Calculated properties

ordered In₀.₅Al₀.₅Se₀.₂₅S₀.₇₅ (#8) (40% unlike-species pairs, Cm ordering) was studied in GGA-PBEsol, where its atomic volume equals 26 Å^3/atom.